hexagonal tungsten(VI) oxide [P6/mmm] by PBEsol => conventional cell volume 181.0 Å³, number of formula units Z 3, volume per atom 15.08 Å³
Ga2PAs [P3m1] by LDA => volume of the unit cell 83.67 Å³, number of atoms in the cell 4
K2TcBr6 [P21/c] by r²SCAN+rVV10 => cell volume V 544.7 Å³, number of formula units Z 2
Mg2ZnO3 [P-3m1] by r2SCAN => cell volume (6 atoms) 56.64 Å³